At the DFT (r2SCAN) level, hexagonal IrNb3S6 (space group P6_322, #182) shows a crystal density of 6.36 g cm⁻³, a ΔE vs. competing phases of 29 meV/atom, an E_coh per atom of 5.54 eV/atom and a DOS at the Fermi level of 0.24 per eV per atom. According to DFT (r2SCAN), tetragonal BaF4Li2 (space group P4/nbm, #125) has a crystal density of 3.69 g cm⁻³ and an E_coh per atom of 4.74 eV/atom. At the rev-vdW-DF2 level, Na(NH3)I (space group Cc) shows a crystal density of 2.26 g cm⁻³ and a ΔE vs. competing phases of 21 meV/atom. At the r2SCAN+U+rVV10 level, monoclinic H3La3O8V (space group P2_1/m, #11) shows a crystal density of 5.35 g cm⁻³ and a ΔE vs. competing phases of -5 meV/atom. According to r2SCAN+rVV10, La2SiICl (space group C2/m) has a crystal density of 4.92 g cm⁻³, an E_coh per atom of 4.82 eV/atom and a DOS at the Fermi level of 0.417 per eV per atom. At the DFT (r2SCAN) level, tetragonal Na5O3Rb (space group I-4m2, #119) shows a crystal density of 2.47 g cm⁻³, an E_coh per atom of 2.89 eV/atom and a DOS at the Fermi level of 0.151 per eV per atom. According to DFT (r2SCAN), trigonal FeSb2V (space group P-3m1, #164) has a crystal density of 7.33 g cm⁻³, a ΔE vs. competing phases of 101 meV/atom, an E_coh per atom of 3.64 eV/atom and a DOS at the Fermi level of 0.63 per eV per atom. According to DFT (r2SCAN), rhombohedral H6MgNb2 (space group R-3m, #166) has a crystal density of 5.04 g cm⁻³, a ΔE vs. competing phases of -47 meV/atom, an E_coh per atom of 3.49 eV/atom and a DOS at the Fermi level of 0.05 per eV per atom. According to DFT (r2SCAN), cubic EuRe2 (space group Fd-3m, #227) has a crystal density of 15.27 g cm⁻³, a ΔE vs. competing phases of 211 meV/atom, an E_coh per atom of 5.54 eV/atom and a DOS at the Fermi level of 0.82 per eV per atom. At the DFT (r2SCAN) level, orthorhombic BeIrZr (space group Pnma, #62) shows a crystal density of 10.92 g cm⁻³, a ΔE vs. competing phases of 48 meV/atom, an E_coh per atom of 6.33 eV/atom and a DOS at the Fermi level of 0.59 per eV per atom. According to DFT (r2SCAN), tetragonal Ba3H5Rh (space group I4/mcm, #140) has a crystal density of 5.23 g cm⁻³, a ΔE vs. competing phases of 120 meV/atom and an E_coh per atom of 3.06 eV/atom. According to DFT (r2SCAN), rhombohedral FLi3O (space group R-3m, #166) has a crystal density of 2.14 g cm⁻³, a ΔE vs. competing phases of 35 meV/atom and an E_coh per atom of 4.10 eV/atom.